DFT results

TiTa(PO4)3 (space group R3c) | r2SCAN meta-GGA | minimum phosphorus–oxygen bond distance d_min: 1.51 Å | minimum titanium–oxygen bond distance d_min: 1.91 Å | minimum tantalum–oxygen bond distance d_min: 1.94 Å